r2SCAN gives NaAgF2 (space group R-3m, rhombohedral) a total spin moment of 0.00 μB/formula unit.
r2SCAN gives FePtSi2 (space group Pmn21, orthorhombic) a total magnetic moment of 0.00 μB/formula unit.
HSEsol gives Ba2EuSbO6 (space group Fm-3m, cubic) a magnetic moment of 6.0 μB/formula unit.
r²SCAN+rVV10 gives Th5SbTe4 (space group P4/mmm) a net moment m per formula unit of 0.00 Bohr magnetons.
r²SCAN+U predicts that CdMn3Sb4O14 (space group P3121) (remark: the magnetic order is undecided) has a net magnetisation of 5.00 μB per formula unit.
WC predicts that ZrCrN2 (space group P-6m2, hexagonal) (remark: not the ground state) has a magnetic moment of 2.90 μB/formula unit.
LDA predicts that MoReTe4 (space group P-6m2, hexagonal) has a net moment per formula unit of 0.00 μB.
PBE gives HfCr2Pd9 (space group I4/mmm, tetragonal) a total spin moment of 0.00 μB/formula unit.
r²SCAN+rVV10 predicts that LiAcSb2Se (space group P21/m, monoclinic) has a total magnetic moment of 0.00 μB per formula unit.
HSE06 predicts that Co2Pt7 (space group Fmmm, orthorhombic) has a net magnetic moment of 6.00 μB per formula unit.
r²SCAN+rVV10 predicts that Al2GeTe (space group I-42d) has a total magnetic moment of 0.00 μB per formula unit.
r²SCAN+U predicts that Ti3O5 (space group Cmcm) has a total spin moment of 0.00 μB/formula unit.
r2SCAN gives Fe5Al4Si (space group C2/m) a net moment of 0.00 μB/formula unit.
r²SCAN+U predicts that Li6NiCo2O6F3 (space group P-1, triclinic) has a net moment m per formula unit of 0.00 Bohr magnetons.
PBEsol predicts that B2 CoFe (space group Pm-3m) has a magnetic moment of 4.48 μB/formula unit.
r2SCAN predicts that Ca5SeS4 (space group I4/mmm) has a total magnetic moment of 0.00 μB per formula unit.